DFT results

orthorhombic Ti5Mo (space group Cmmm), on the lattice of V5Mo
functional: r2SCAN
density of states N(E) averaged over approximately EF ± 0.2 eV: 1.303 states/eV per atom